{"formula": "ScUS3", "sg": "Cmcm", "xc": "r2SCAN", "volume of the unit cell (20 atoms) [Å³]": 423.8}